## Ag₂AlGaSe₄ in I-4
r2SCAN+rVV10 results
B/G: 4.01
longitudinal speed of sound: 3.87 km s⁻¹
speed of sound (transverse waves): 1.68 km s⁻¹
mean sound velocity v_m: 1.89 km s⁻¹
T_D: 194 K
minimum lattice thermal conductivity κ_min: 0.48 W m⁻¹ K⁻¹

## Cs2HgPdCl6 in I4/mmm
r2SCAN+rVV10 results
electron density-of-states effective mass: 2.1 m0
N_c at 300 K: 7.4e+19 per cm³
energy distance from the lowest conduction band to the next: 1.88 eV
m_h: 1.1 m0
hole DOS mass m_dh: 2.1 m0
effective valence band density of states (300 K): 7.7e+19 per cm³

## Cr₃Rh₅ in Cmmm
r2SCAN results
C44: 167 GPa
C55: 165 GPa
C66: 170 GPa

## lithium chromate in R-3, negative charge carriers (e⁻)
HSE06 with spin–orbit coupling results
remark: The electrons are so heavy that they may hop rather than move in bands, which the calculation assumes
thermopower at 900 K for a doping level of 1e+18 cm⁻³: -886 uV/K
thermopower at 900 K for a doping level of 1e+19 cm⁻³: -687 uV/K
thermopower at 900 K for a doping level of 1e+20 cm⁻³: -489 uV/K
thermopower at 900 K for a doping level of 1e+21 cm⁻³: -290 uV/K

## CsCl-type OsTi
r2SCAN results
C11: 504 GPa
C12: 145 GPa
C44: 128 GPa

## AlC₄LiN₈Sr₂ in C2/c
r2SCAN results
remark: elastically unstable
C46: 2.5 GPa

## InO₆Y₃ in R-3
r2SCAN results
remark: without LO-TO splitting
highest-frequency Γ mode without LO–TO splitting: 614 cm^-1

## Ag₄P₁₀Sn in R3m, hole carriers
HSE06 with spin–orbit coupling results
maximum power factor per unit relaxation time (PF/τ) at 300 K: 2.5 ×10¹⁰ W/(m K² s)
maximum power factor per unit relaxation time (PF/τ) at 600 K: 6.8 ×10¹⁰ W/(m K² s)
maximum power factor per unit relaxation time (PF/τ) at 900 K: 15 ×10¹⁰ W/(m K² s)

## AgO₈ScTe₂ in Cmmm
HSEsol results
computed E_g (direct): 0.769 eV

## AsCa₂O₇V in Cm, hole carriers
r2SCAN with spin–orbit coupling results
thermopower at 600 K for a doping level of 1e+18 cm⁻³: 800 uV/K
thermopower at 600 K for a doping level of 1e+19 cm⁻³: 601 uV/K
thermopower at 600 K for a doping level of 1e+20 cm⁻³: 404 uV/K
thermopower at 600 K for a doping level of 1e+21 cm⁻³: 217 uV/K

## ecandrewsite (zinc metatitanate)
r2SCAN results
heat of formation: -2.65 eV atom⁻¹
observed: formation enthalpy -2.681 eV/atom (298 K)

## NaMn2O4 in Pnma
r2SCAN+U results
Weiss constant θ: 56 K

## Ba₃F₂O₅Sc₂ in I4/mmm, calculated at 300 K
r2SCAN results
50% quantile of the κ_L-weighted phonon frequency distribution: 62 cm^-1
90% quantile of the κ_L-weighted phonon frequency distribution: 340 cm^-1

## CdFNbO₃ in P2₁/m
r2SCAN results
cadmium electric field gradient (V_zz): -11.5 ×10²¹ V/m²
Cd-site field-gradient asymmetry parameter: 0.84
niobium electric field gradient (V_zz): 4.64 ×10²¹ V/m²
Nb-site field-gradient asymmetry parameter: 0.58
unsigned quadrupole coupling constant (QCC) of Nb: 35.9 MHz
highest Nb NQR frequency: 5.82 MHz

## BeS₆Zn₅ in P3m1
PBEsol results
average volume per atom: 18.4 Å³ per atom

## AgBiCa in F-43m
PBEsol results
average volume per atom: 26.9 Å³ per atom

## B₂Ru₅Zr₃ in P4/mbm
r2SCAN results
average volume per atom: 14.1 Å³ per atom

## La₃Sb₂Se in P-3m1
r2SCAN+rVV10 results
σ_abs/V for a small spherical nanoparticle in water at λ = 400–700 nm: 11 μm²/μm³
σ_abs/V for a small spherical nanoparticle in water at λ = 700–1350 nm: 7.3 μm²/μm³

## AlMg₂NaS₄ in I-42m, (100) facet, slab thickness = 12.0 Å
HSE06 results
computed E_g (direct): 3.142 eV

## Mn₇O₁₄Si₃ in P2₁
r2SCAN+U results
hull distance: 52 meV/atom
theoretical density: 4.18 g/cc

## InMg₃O₄ in Pm-3m
r2SCAN results
heat of formation: -2.27 eV atom⁻¹

## weberite-type calcium pyroantimonate
r2SCAN results
G: 96 GPa
elastic modulus (E): 240 GPa

## amorphous Ta48Hf26La15Nb11 oxide
r2SCAN+rVV10 results
remark: a learned potential made the glass
high-frequency relative permittivity (ε_∞): 4.35
total static dielectric constant: 20.6

## CuMgO₄V in Cmcm, missing copper atom, at the chemical potential limit most favorable to the defect
r2SCAN with HSE06 band edges results
remark: further charges may be stable
ΔH_f (E_F = E_VBM + E_g/2): -0.13 eV

## CoInPtZr in F-43m
r2SCAN results
colour parameter L*: 75
CIELAB a*: -2
colour coordinate b*: 0.00
metric chroma C*_ab: 2

## AlAsO4 in I-4
diffusion Monte Carlo on cohesion (with LDA's fixed nodes) results
E_coh (DMC): 5.22 eV atom⁻¹

## Pm-3m TlCl(110)/Fm-3m NdN(100) heterojunction, fit 2
r2SCAN+rVV10 with HSE06 band edges results
remark: 4f levels left out
valence band discontinuity ΔE_v (positive if higher in TlCl): -1.47 eV
conduction band discontinuity ΔE_c (positive if higher in TlCl): 0.296 eV

## LaPtCrO6 in P-31c
r2SCAN results
remark: has imaginary modes; may be too low, without LO-TO splitting
highest phonon frequency ω_max: 684 cm^-1

## HfO₈Zr₃ in P1
r2SCAN results
incompressibility: 210 GPa

## SrCaPd4Sn2 in P-6m2, Ga substituting for Sn, 1 in 8
r2SCAN results
lattice parameter a: 4.566 Å
lattice parameter c: 9.796 Å
avg. dopant–NN distance (6 neighbors): 2.635 Å
relative change in mean atomic volume: -1.145 %

## Li2CaZnF6 in R3
r2SCAN shifted to the HSE06 gap results
static index of refraction (electronic only): 1.44
optical dielectric constant: 2.07
n at 589 nm: 1.45
static electronic birefringence: 0.010
Δn(589 nm): 0.010
Abbe coefficient: 100

## AsSeTb in Pnma, (010) facet, top layer AsSeTb, then AsSeTb
r2SCAN results
surface formation energy: 1.00 J/m2